First-principles data

amorphous As$_{0.2}$Te$_{0.8}$ / r²SCAN+rVV10 (remark: a learned potential made the glass; this method failed its lab check; its conductivities tend to be low) / Allen–Feldman thermal conductivity κ$_{AF}$ at 300 K: 0.139 W/m-K / thermal diffusivity (300 K): 0.118 mm²/s